With HSE06, we obtain for ordered MgS0.8Te0.2 [I-4m2] (+2% (001) biaxial strain) a theoretical direct gap Eg,dir of 2.979 eV. Calculations on a dilute solid solution of gallium in orthorhombic Ni2Ge with r2SCAN (remark: it replaces Ge) yield an E_sol at the solubility limit of -0.07 eV and a relaxation volume ΔV_rel of -0.5 Å³ per solute atom.